First-principles data

## A15 Cr₃Pt
HSEsol results
volume of the unit cell (Z = 2): 95.41 Å³

## delta-tungsten mononitride
r2SCAN meta-GGA results
unit cell volume (2 atoms): 20.50 Å³

## Ni₃Fe₄Cu (space group Cmmm, no. 65)
EAM (force field) results
unit cell volume: 184.1 Å³
number of atoms in the cell: 16

## PdSnTe₂ (space group R-3m, no. 166)
SG4 results
volume of the unit cell (hexagonal axes): 293.6 Å³
number of atoms in the cell: 12